crystal, space group, theory, conduction-band density of states mass m_d* on the n-type side [m₀], theoretical difference between the lowest direct and fundamental band gaps (E_dir − E_g) [eV]
orthorhombic SnCa₂GeN₄, Pmn2₁, HSE06 with spin-orbit coupling, 0.26, 0.06